[PET-MAD, harmonic, on a structure that the potential relaxed and DFT didn't] ThRu2 (Fd-3m): ω_upper/ω_lower of the lowest phonon gap (MLIP, 1 if none) = 1, MLIP zero-point energy E_ZPE = 20.1 meV atom⁻¹, vibrational entropy at 298 K from a machine-learning potential = 134.1 J/(mol K)
[PET-OMAD-S (machine-learned potential)] γ-TiAl (P4/mmm), at 6 GPa: lowest ω_opt(Γ) (< 0 if imaginary) = 287.5 1/cm, mean coefficient of linear thermal expansion at T = 300 K = 9.571 ppm/K, average Grüneisen parameter at 300 K = 1.530, heat capacity Cp at 300 K = 44.36 J/(mol K), entropy at 298.15 K = 45.02 J/(mol K) [experimental value: TiAl (δ) at ambient pressure: standard entropy = 52.3 J/(mol K) (298 K); TiAl (L1_0, P4/mmm) at ambient pressure: linear thermal expansion coefficient = 11 10⁻⁶/K]